compound, symmetry, case, functional, remark, result, measured
Fe5Ni, "P4/mmm, no. 123", uniaxial strain ∥ [001]: -3%, LDA+SOC, not the ground state, net spin moment 2.08 μB/atom, -
CrTiWO6, "P4_2nm, no. 102", -, r2SCAN+U and HSE06, -, largest longitudinal piezoelectric stress constant 0.60 C/m²; maximum longitudinal piezoelectric coefficient d33* 1.1 pC/N; largest shear piezoelectric strain coefficient 1.4 pC/N; absolute value of the hydrostatic piezoelectric modulus dh 1.9 pC/N; effective g33 along the optimum direction 3.7 mV m/N; maximum k_t² 0.3 %, -
Sc5GaTe4, "I4/m, no. 87", -, HISS, -, density of states within about 0.4 eV of the Fermi energy 0.376 states/eV per atom, -
LiCaGaF6(10-10) surface, "P-31c, no. 163", -, r2SCAN meta-GGA, -, surface energy σ 0.60 J m⁻², -
MgNiAl9, "P6_3/mmc, no. 194", -, r2SCAN meta-GGA, -, Ni 3d projected DOS at the Fermi level (states/eV per Ni atom) 0.25; Al 3p projected DOS at the Fermi level (states/eV per Al atom) 0.21, -
PbZnTe2, "R3m, no. 160", (0001)-plane biaxial strain: -2%, r2SCAN+D3(BJ), without LO-TO splitting, highest Γ-point phonon frequency 219 1/cm, -
CaMg2Pd3, "P4/mmm, no. 123", -, r2SCAN meta-GGA, -, formation enthalpy -0.66 eV atom⁻¹, -
Fe10O11, "P-1, no. 2", -, r2SCAN+U, -, K/G 2.52; longitudinal speed of sound 6.71 km s⁻¹; transverse speed of sound 3.42 km s⁻¹; mean sound velocity vm 3.83 km s⁻¹; Debye temperature 522 K; glass limit of κ_lat 1.6 W/m·K, -
"I4/mcm Ni2B(110) on Fm-3m PbS(100), fit 2", -, -, r2SCAN+rVV10 with HSE06 band edges, this method failed a lab check: a barrier's change between two metals on one substrate, barrier height ΦBp 0.469 eV, -
SnSi3Ge4C8, "Fmm2, no. 42", -, HSE06 hybrid DFT, -, average volume per atom 11.7 A^3/atom, -
TaWSeS3, "Pm, no. 6", -, r2SCAN+rVV10, -, shear modulus μ 36.5 GPa; Young's modulus (Y) 89.9 GPa; Poisson's ratio 0.23; density ρ 7.70 g/cm^3; bulk modulus 40.4 GPa; universal anisotropy 6.0, -
Na2ZrSi4O11·2H2O, P21/c, -, r2SCAN meta-GGA, -, average volume per atom 11.7 A^3/atom, -
olivine-type CaMgGeO4, -, mobile electrons, r2SCAN + spin-orbit coupling, -, maximum PF/τ at 300 K 2.7 ×10¹⁰ W/(m K² s); maximum PF/τ at 600 K 7.6 ×10¹⁰ W/(m K² s); maximum PF/τ at 900 K 14 ×10¹⁰ W/(m K² s), -
La2ScRhO6, P21/c, holes, HSE06 + spin-orbit coupling, -, maximum PF/τ at 300 K 9.5 ×10¹⁰ W/(m K² s); maximum PF/τ at 600 K 15 ×10¹⁰ W/(m K² s); maximum PF/τ at 900 K 17 ×10¹⁰ W/(m K² s), -
MgYGaS4, "Imma, no. 74", "neutral sulfur vacancy defect (next to 1 Ga, 1 Mg and 2 Y), 28-atom host supercell, chemical potentials taken from the elemental phases", r2SCAN meta-GGA, -, ΔEf 3.34 eV, -
C3H4KN7O, "P2_1, no. 4", -, r2SCAN+rVV10, -, K0 24 GPa, -
NaSmSe2, R-3m, "Mg on Sm's site, in the growth that favours it most", r2SCAN+rVV10 with HSE06 band edges, -, ΔEf(q = +1) with the Fermi energy at the VBM 0.87 eV; ΔEf(q = 0) with the Fermi energy at the VBM 0.91 eV; ΔEf(q = -1) with the Fermi energy at the VBM 1.30 eV, -
Cs2GeI2Br4, "I4/mmm, no. 139", -, r2SCAN+rVV10 shifted to the HSE06 gap, -, calculated absorption threshold measured from the band-gap energy 0.53 eV; photon energy at which the direct absorption coefficient reaches 10 μm⁻¹ 2.38 eV; direct optical absorption coefficient α at λ = 589 nm 7.2 per μm; ideal PCE at 0.5 μm absorber thickness (direct transitions only) 19.0 %, -
K2CuNbSe4, "Fddd, no. 70", -, r2SCAN meta-GGA, -, formation enthalpy -1.11 eV atom⁻¹, -
BeP2O6, C2221, -, HSE06 hybrid DFT, -, calculated band gap 7.93 eV, -
ordered Hg0.25Cd0.75Se, "P-43m, no. 215", -, r2SCAN meta-GGA, -, fixed-lattice dE_CBM/dT at 300 K 0.02 meV/K; zero-point shift ΔE_CBM excluding lattice expansion -12 meV; CB edge energy shift ΔEc at 300 K excluding lattice expansion -6 meV, -
Sr2W2N5, C2/m, -, HSE06 hybrid DFT, -, formation enthalpy -0.73 eV atom⁻¹, -
SnSb2Te4, "R-3m, no. 166", -, rev-vdW-DF2, -, density ρ 6.35 g/cm^3; decomposition energy (negative if stable) 1 meV/atom, "density 6.493 g/cm³ (trigonal, calculated from lattice parameters)"
ZrTa2C3, Immm, -, r2SCAN+DMFT at 600 K with a fixed double counting, -, "spectral weight on magnetic ions normalised to the total at the poorer edge of the DMFT energy gap, assigned 0 if there is no gap or a broad band sets it 0.00 %", -